Calculated properties

[GGA-PBEsol] Ga₂AgTi₇ in P4/mmm: volume = 15.8 Å³/atom
[r²SCAN] Pt₂B in Pnnm: volume = 13.1 Å³/atom
[r²SCAN] ordered RbMg₀.₅Cd₀.₅F₃ in Fm3̄m, -1% (001) biaxial strain: volume = 14.9 Å³/atom
[PET-OMat-S (machine-learned potential)] Cu₃Zn₃Au₂ in Pmmm, superlattice period 1 + 1: volume = 14.3 Å³/atom
[r2SCAN+rVV10] La₄CBi₂ in P2₁/m: volume = 32.5 Å³/atom
[r²SCAN] ordered Li₃As₀.₅P₀.₅ in P6̄m2: volume = 15.3 Å³/atom
[r2SCAN+U+rVV10] TiAtCl₂ in Amm2: volume = 31.7 Å³/atom
[r²SCAN] PtZnCuO₄ in Imma: volume = 11.1 Å³/atom
[PET-MAD-S 1.6 (machine-learned potential)] Ga₂TiIn in P4/mmm: volume = 17.4 Å³/atom
[LDA] AlBN2 in P3m1, -1% biaxial strain in the (0001) plane: volume = 7.9 Å³/atom
[PET-OMAD-S (machine-learned potential)] Ir₂Sc₃YMg₄ in Amm2: volume = 21.1 Å³/atom
[AM05] Na₃TeF in Pm3̄m: volume = 21.0 Å³/atom